Q: What does PBEsol give for CuAl3 (I4/mmm)?
A: The mean density of states in a window of roughly ±0.2 eV centred on E_F is 0.345 states/eV per atom, the average v_F is 12.28 10⁵ m/s, the Drude ħω_p (rms average over x, y and z) is 10.44 eV, the in-plane Drude plasma frequency is 10.63 eV, the bare c-axis plasma frequency ω_p,c is 10.04 eV and the directionally averaged resistivity–mean free path product is 6.152 10⁻¹⁶ Ω m².

Task: estimate the PBEsol result for TaVWC2 (R3m).
Answer: mean density of states in a window of roughly ±0.2 eV centred on E_F 0.601 states/eV per atom, G_H 156.3 GPa, E_Hill 399.9 GPa, elastic stiffness constant C11 507.5 GPa, elastic stiffness constant C12 149.7 GPa and elastic stiffness constant C13 230.6 GPa

Q: What does rev-vdW-DF2 give for A15 V3Sb (Pm-3n) (remark: doubtful)?
A: The mean density of states in a window of roughly ±0.2 eV centred on E_F is 0.567 states/eV per atom.

Task: estimate the r2SCAN result for the WTiO4 (100) surface (I-4m2) (t_film = 7.9 Å) (remark: doubtful).
Answer: mean density of states in a window of roughly ±0.2 eV centred on E_F 0.139 states/eV per atom

Q: What does PBE give for RuIrGeV (P4mm)?
A: The mean density of states in a window of roughly ±0.2 eV centred on E_F is 0.843 states/eV per atom and the average v_F is 3.751 10⁵ m/s.

Task: estimate the WC result for Ti2HfCN2 (P3m1).
Answer: mean density of states in a window of roughly ±0.2 eV centred on E_F 0.351 states/eV per atom

Task: estimate the r²SCAN+SOC result for AgAuSn (R3m).
Answer: mean density of states in a window of roughly ±0.2 eV centred on E_F 0.311 states/eV per atom and average v_F 9.181 10⁵ m/s

Q: What does r2SCAN give for an atomically thin sheet of iron diiodide?
A: The mean density of states in a window of roughly ±0.2 eV centred on E_F is 0.893 states/eV per atom, the near-E_F spin polarization is -100 % and the maximum local spin moment is 3.505 μB.

Task: estimate the PBE result for Ti2ScN (P63/mmc).
Answer: mean density of states in a window of roughly ±0.2 eV centred on E_F 1.099 states/eV per atom

Task: estimate the WC result for rocksalt lanthanum monotelluride (Fm-3m) (4.5 GPa).
Answer: mean density of states in a window of roughly ±0.2 eV centred on E_F 0.630 states/eV per atom, average v_F 6.957 10⁵ m/s, Drude ħω_p (rms average over x, y and z) 5.246 eV and directionally averaged resistivity–mean free path product 13.12 10⁻¹⁶ Ω m²

Q: What does r²SCAN+SOC give for HfMoTi2N4 (P4mm)?
A: The mean density of states in a window of roughly ±0.2 eV centred on E_F is 0.477 states/eV per atom.

Task: estimate the PBEsol result for MgSnO2 (R3m) (using the MgZnO2 cell parameters).
Answer: mean density of states in a window of roughly ±0.2 eV centred on E_F 0.186 states/eV per atom and average v_F 4.769 10⁵ m/s